Simulation summary

We ran DFT-r2SCAN on MgAu2 [Cmcm, no. 63] and found that its unscreened intraband plasma energy is 7.08 eV, its minimum unscreened plasma energy over polarizations is 6.57 eV, its plasmonic FOM (−Re ε/Im ε) at 633 nm is 1.5, its percentage of solar radiation absorbed by an opaque slab is 23 %, its fraction of daylight transmitted by a 10-nm-thick film is 32 % and its hyperbolic bandwidth is 0.00 eV.
We ran DFT-r2SCAN on Pd6Ag2S [Fm-3m] and found that its shear modulus is 23.1 GPa, its Young's modulus is 65.7 GPa, its Poisson's ratio ν is 0.42, its density is 10.2 g/cm³, its K is 145 GPa and its A_U is 0.47.
We ran DFT-r2SCAN on Sc2CuAg [P4/mmm, no. 123] and found that its electric field gradient V_zz at Sc is 0.19 ×10²¹ V/m², its Sc-site field-gradient asymmetry parameter is 0.87, its Sc quadrupolar coupling magnitude is 1.01 MHz, its max. NQR freq. (Sc) is 0.199 MHz, its electric field gradient V_zz at Cu is -0.29 ×10²¹ V/m² and its Cu-site field-gradient asymmetry parameter is 0.00.
When PdZnF6 [R-3] is calculated with DD-RSH-CAM, the calculated maximum bandgap in the neighbourhood of the Fermi energy is 6.590 eV and the calculated occupied-unoccupied gap is 6.590 eV.
We ran DFT-HSE06 on V3SnO8 [P2] (+1.5% biaxial strain in the (100) plane) and found that its maximum spin magnetic moment on a single atom is 1.050 μB.
We ran r2SCAN+U on huntite-type HoFe3(BO3)4 [R32, no. 155] and found that its formation energy per atom is -2.5 eV atom⁻¹.
When the BaWO4(001) (scheelite structure)–Pt(111) interface is calculated with r2SCAN+rVV10 (remark: this method failed a lab check: a work of adhesion's change between two substrates), the interfacial cleavage energy is 0.73 J/m², the W_ad (capped at 2γ_metal) is 0.73 J/m² and the wetting angle θ is 131 degrees.
When PtNi3Ge2 [P4mm, no. 99] is calculated with PET-OMat-S (machine-learned potential) (remark: without LO-TO splitting), the highest phonon wavenumber at q = 0 (without LO–TO splitting) is 299 1/cm.
When ordered Sr0.75Ca0.25Mg2 [R3m, no. 160] is calculated with DFT-r2SCAN, the elastic stiffness C11 is 55.2 GPa, the elastic stiffness C12 is 16.1 GPa, the elastic stiffness C13 is 12.5 GPa, the elastic stiffness C33 is 58.5 GPa, the elastic stiffness C44 is 15.6 GPa and the elastic stiffness C14 is -4.8 GPa.
When Au2In [Cmc21, no. 36] is calculated with DFT-r2SCAN, the R(450 nm) is 76 %, the R(550 nm) is 79 %, the R(633 nm) is 79 % and the R(650 nm) is 78 %.
When KBaP [F-43m, no. 216] is calculated with DFT-HSE06, the calculated direct gap E_g,dir is 2.009 eV, the isotropic shear modulus μ (Hill approximation) is 12.97 GPa, the VRH Young's modulus is 33.38 GPa, the elastic stiffness coefficient c11 is 50.91 GPa, the elastic stiffness coefficient c12 is 13.67 GPa and the elastic stiffness coefficient c44 is 10.15 GPa.
We ran PBEsol + spin-orbit coupling on half-Heusler HfRuSb and found that its T_c using a Morel–Anderson pseudopotential μ* of 0.10 is 3.7 K and its T_c using a Morel–Anderson pseudopotential μ* of 0.16 is 1.6 K.
We ran DFT-HSE06 on Mg2Al4ZrTiN8 [P1, no. 1] and found that its calculated direct gap E_g^dir is 4.83 eV and its calculated electronic band gap E_g with SOC included is 4.45 eV.
When YIrSi [P4/nmm] is calculated with DFT-r2SCAN, the D(E_F) is 0.38 per eV per atom.
When conduction-band electrons in Mg2InSbN4 [Pmn21, no. 31] is calculated with HSE06 + spin-orbit coupling, the thermoelectric power at 900 K and a carrier density of 1e+18 cm⁻³ is -428 uV/K, the thermoelectric power at 900 K and a carrier density of 1e+19 cm⁻³ is -236 uV/K and the thermoelectric power at 900 K and a carrier density of 1e+20 cm⁻³ is -86 uV/K.
We ran DFT-HSE06 on Cd2PbS2Te [Imm2, no. 44] (cell parameters taken from Cd2HgS2Te) and found that its average distance from each atom to its closest neighbor is 2.573 Å and its mean distance between the lead site and the 4 closest atoms is 2.913 Å.
When WSbI(20-23) [P63mc, no. 186] is calculated with r2SCAN+rVV10 (remark: may be polar), the specific surface energy is 0.3 J/m².
We ran r2SCAN and HSE06 on SrCuAs2O7 [P21/c, no. 14] and found that its centre of the most intense infrared absorption band is 814 1/cm, its IR intensity of the most intense mode is 582 km/mol, its total IR intensity is 5728 km/mol and its highest polar longitudinal optical phonon frequency is 932 1/cm.
When Ba replacing Cs (BaCs) in CsCdBr3 [P63/mmc, no. 194] (under the most favorable growth conditions for the defect) is calculated with r2SCAN+rVV10 with HSE06 band edges, the formation energy in the +1 charge state with the Fermi level at the valence band maximum is -1.68 eV, the formation energy in the 0 charge state with the Fermi level at the valence band maximum is 1.53 eV and the formation energy in the -1 charge state with the Fermi level at the valence band maximum is 5.25 eV.
When Ba2InAlSe5 [Cmc21, no. 36] is calculated with r2SCAN+rVV10, the cell volume per atom is 28 Å^3/atom.
We ran r2SCAN+D4 on rhombohedral Bi2Se3 and found that its density is 7.41 g/cm³. In experiments on it, the density is 7.51 g/cm³ (298 K).
We ran DFT-r2SCAN on Sc6Si2SbSe3 [C2/m, no. 12] and found that its electric field gradient V_zz at Si is -0.44 ×10²¹ V/m², its Si-site field-gradient asymmetry parameter is 0.03, its electric field gradient V_zz at Sb is -1.13 ×10²¹ V/m², its Sb-site field-gradient asymmetry parameter is 0.32, its Sb quadrupolar coupling magnitude is 14.8 MHz and its max. NQR freq. (Sb) is 4.35 MHz.
When In3GaBN5 [R3m, no. 160] is calculated with DFT-PBEsol (remark: doubtful: the gap is so narrow that the bands may be crossed or inverted), the calculated band gap is 0.1 eV.
We ran DFT-r2SCAN on Sr2CuCoSi2 [P-4m2, no. 115] and found that its cell volume per atom is 24 Å^3/atom.
We ran DFT-PBEsol on Li2BaSrSb2 [P-3m1, no. 164] and found that its incompressibility is 34 GPa.
When La4NSeS2 [P2/m] is calculated with DFT-r2SCAN, the electric field gradient V_zz at N is -0.32 ×10²¹ V/m², the N-site field-gradient asymmetry parameter is 0.72, the N quadrupolar coupling magnitude is 0.157 MHz, the max. NQR freq. (N) is 0.146 MHz, the electric field gradient V_zz at Se is -1.08 ×10²¹ V/m² and the Se-site field-gradient asymmetry parameter is 0.71.
When LiNiPt2 [Cmmm, no. 65] is calculated with DFT-r2SCAN, the spin wave (SW) bandwidth W_SW is 197 meV.
When RbKNa2S2 [P4mm, no. 99] (at a temperature of 300 K) is calculated with r2SCAN+rVV10, the phonon thermal conductivity is 1.7 W/mK, the isotopically pure lattice thermal conductivity is 1.7 W/mK, the lattice thermal conductivity including grain-boundary scattering (100 nm grains) is 1.4 W/mK, the phonon thermal diffusivity is 1.2 mm²/s, the C_V is 1.50 MJ/(m³ K) and the specific-heat-weighted anharmonic phonon linewidth in percent of frequency is 3.4.
When monoclinic Cu2SiS3 is calculated with r2SCAN + spin-orbit coupling, the 900 K conductivity-to-relaxation-time ratio (undoped) is 0.00040 ×10¹⁸ per Ω m s.
When GaAm3O6 [Cmc21, no. 36] is calculated with DFT-r2SCAN, the hole eff. mass (a direction) is 2.2 m_e, the effective mass of holes in the b direction is 4.0 m_e and the m_h* along c is 6.4 m_e.
We ran DFT-r2SCAN on CoSeS [P213, no. 198] and found that its D(E_F) is 0.29 per eV per atom.
We ran AMSET without the carriers' screening of phonons (r2SCAN's bands fitted to HSE06's, with spin-orbit coupling) on AlSiCN [P3m1, no. 156] and found that its hole mobility at 900 K (AMSET) is 8 cm2/V·s, its AMSET power factor S²σ at optimal hole doping at 900 K is 16.6 μW/(cm K²), its Seebeck coefficient calculated with AMSET at 900 K and a hole concentration of 10¹⁹ cm⁻³ is 507 uV/K, its figure of merit zT at 900 K and optimal hole doping, using an assumed value of κ_l is 0.89, its second-best-axis μ_p at 900 K computed with AMSET is 11 cm2/V·s and its 1/τ_POP (holes, pure crystal, 900 K) is 177.0 per ps.